First-principles data

## CaMnO<sub>8</sub>Se<sub>2</sub> in I-4m2, No. 119
r²SCAN+U results
K/μ: 2.42
longitudinal wave speed c<sub>L</sub>: 5.61 km/s
transverse speed of sound: 2.90 km/s
mean sound velocity v<sub>m</sub>: 3.24 km/s
characteristic Debye temperature Θ: 410 K
theoretical minimum κ<sub>L</sub>: 1.1 W/m·K

## IrZn<sub>3</sub>Zr<sub>4</sub> in Pmmm, No. 47
r2SCAN meta-GGA results
remark: metallic, and in good metals electrons carry most of the heat
K/μ: 3.11
longitudinal wave speed c<sub>L</sub>: 4.65 km/s
transverse speed of sound: 2.21 km/s
mean sound velocity v<sub>m</sub>: 2.48 km/s
characteristic Debye temperature Θ: 281 K
theoretical minimum κ<sub>L</sub>: 0.73 W/m·K

## BiPd<sub>6</sub>Te in P4/mmm, No. 123
r2SCAN meta-GGA results
remark: metallic, and in good metals electrons carry most of the heat
K/μ: 6.67
longitudinal wave speed c<sub>L</sub>: 3.77 km/s
transverse speed of sound: 1.33 km/s
mean sound velocity v<sub>m</sub>: 1.51 km/s
characteristic Debye temperature Θ: 175 K
theoretical minimum κ<sub>L</sub>: 0.54 W/m·K

## InSnTi<sub>4</sub> in C2/m, No. 12
r2SCAN meta-GGA results
remark: metallic, and in good metals electrons carry most of the heat
K/μ: 1.78
longitudinal wave speed c<sub>L</sub>: 5.65 km/s
transverse speed of sound: 3.20 km/s
mean sound velocity v<sub>m</sub>: 3.56 km/s
characteristic Debye temperature Θ: 403 K
theoretical minimum κ<sub>L</sub>: 0.97 W/m·K